Computed values

crystal & space group & theory & result \\
\hline
Cs2RbYCl6 & Fm-3m & r2SCAN meta-GGA & cell volume (Z = 4) 1492 Å³; volume per atom 37.29 Å³ \\
orthorhombic ZrTa & Cmmm & DFT (PBE) & cell volume 80.86 Å³; number of formula units Z 2 \\